First-principles data

formula & symmetry & case & functional & remark & result \\
\hline
Cs2KNbTe4 & I-42m, #121 & - & r2SCAN+rVV10 & - & hole effective mass in the ab plane 0.91 m_e; m_h* along c 1.4 m_e \\
Rh7Te & Fm-3m, #225 & - & r²SCAN & - & interband contribution to ε_2 at 3 eV 16; interband contribution to ε_2 at 5 eV 7.9 \\
La3(TeO6)(BO3) & P63, #173 & - & r²SCAN & - & electron effective mass 1.50 m_e \\
CrVO4-type VPO4 & Cmcm & temperature: 300, mass of: V, mass: 109.0 & Boltzmann equation in r2SCAN, with V's mass set to 109 & - & average phonon linewidth-to-frequency ratio at room temperature from the r2SCAN Boltzmann transport equation with the mass of one element modified 1.03 %; share of κ_lat due to interband phonon tunnelling at room temperature (r2SCAN, Boltzmann equation, mass substitution on one element) 0.91 %; four-phonon contribution to the total scattering rate of heat-carrying phonons at room temperature with one element's mass modified (BTE, r2SCAN) 3.2 %; κ-weighted median phonon MFP at room temperature with mass substitution on one element (Boltzmann transport, r2SCAN meta-GGA) 74.5 nm \\
Tl2CdSnS4 & I-42m, #121 & at 300 K & r2SCAN+rVV10 & - & median free path of the heat carriers 3.4 nm; median velocity of the phonons responsible for heat conduction 1.7 km s⁻¹; median lifetime of the phonons responsible for heat conduction 1.6 ps \\
MnTiGeO6 & P42nm & at 300 K & r2SCAN+U & - & median free path of the heat carriers 58 nm; median velocity of the phonons responsible for heat conduction 4.6 km s⁻¹; median lifetime of the phonons responsible for heat conduction 11 ps \\
RbBa2OsO6 & P21/c, #14 & - & r²SCAN & - & J_s 0.068 T; DOS spin polarization at E_F 100 % \\
ScMg4Hf & P4/mmm, #123 & - & r²SCAN & - & logarithmic volume derivative of the magnetic moment 0.87; incompressibility K 52.6 GPa \\
Sr3Sc2O5Te & P4/mmm, #123 & - & r2SCAN0 & - & theoretical E_g 4.14 eV \\
Pb8NiSi6O21 & R-3c, #167 & temperature: 300 & r²SCAN & - & τ_4ph⁻¹/τ_tot⁻¹ for heat-carrying modes (r2SCAN-BTE, T = 300 K) 18.0 %; phonon MFP at 50% of cumulative κ_L at room temperature from the Boltzmann transport equation with r2SCAN 10.6 nm \\
MgSiAsP & I212121 & interstitial H, in the growth that favours it most & r2SCAN with HSE06 band edges & - & energy of formation for net charge +1 with the electron chemical potential at the VBM 0.44 eV; energy of formation for net charge -1 with the electron chemical potential at the VBM 3.10 eV \\
C12H12CrO6 & R3, #146 & - & HSE06+D3(BJ) & - & lowest Γ-point phonon frequency excluding acoustic modes (imaginary reported as negative) 61.97 cm⁻¹ \\
BaTb2PdO5 & P4/mbm, #127 & - & r²SCAN & - & modulus of rigidity (G) 70.1 GPa; Young's modulus (Y) 182 GPa; negative ratio of transverse to axial strain 0.30; D_calc 8.48 g/cm^3; incompressibility K 148 GPa; Ranganathan–Ostoja-Starzewski anisotropy index 0.27 \\
alluaudite Na2MnFe2(PO4)3 & - & - & r2SCAN+U & - & average Bader volume of Na 8.6 Å3; average Bader volume of Mn 10.4 Å3; average Bader volume of Fe 8.4 Å3; average Bader volume of P 2.7 Å3; average Bader volume of O 14.1 Å3 \\
Sr2ZnO3 & Pnma, #62 & Li-for-Sr substitution, site 4c at 0.22 0.25 0.95, in the growth that favours it most & r2SCAN with HSE06 band edges & further charges may be stable & E_form (E_F at midgap) 0.41 eV \\
Sc4MoSi3 & I4/mcm, #140 & - & r²SCAN & - & minimum Mo–Si interatomic distance 2.60 angstrom; shortest Si–Si distance 2.63 angstrom; minimum Sc–Si interatomic distance 2.77 angstrom \\